Simulation summary

CsRbNa2Ti2O6 (Amm2), +2.4% uniaxial strain along [100]; r2SCAN; computed electronic band gap 4.0 eV